FeSrLiF<sub>6</sub> in P2<sub>1</sub>/c | r2SCAN+U | rms displacement along one axis at 0 K (Li) 0.090 Å | rms displacement along one axis at 0 K (Sr) 0.042 Å | rms displacement along one axis at 0 K (Fe) 0.042 Å | rms displacement along one axis at 0 K (F) 0.067 Å